First-principles data

With PBEsol, we obtain for Co2Cu2Ni [C2/m, No. 12] (remark: another spin order may be lower) a magnetic moment per formula unit of 3.78 μB.
With r²SCAN+U, we obtain for TlPuVCl6 [P-31c, No. 163] a total magnetic moment of 0.00 μB/formula unit.
With r2SCAN, we obtain for Li3Sc2USe6 [C2/m] a total spin moment of 0.00 μB/formula unit.
Calculations on Mo3VTe8 [Pmm2] with rVV10 (remark: another spin order may be lower) yield a total spin moment of 0.68 μB per formula unit.
With r2SCAN, we obtain for UZrC2 [R-3m, No. 166] a magnetic moment of 0.00 μB per formula unit.
Calculations on NaAgFeBr4 [P2/m, No. 10] with PBEsol (remark: another spin order may be lower) yield a magnetic moment of 4.00 μB per formula unit.
With r2SCAN, we obtain for V2RuPt2 [C2/m] a net magnetic moment of 0.00 μB/formula unit.
With r²SCAN+U, we obtain for Pb2CoTaO6 [Fm-3m, No. 225] a magnetic moment of 0.00 μB/formula unit.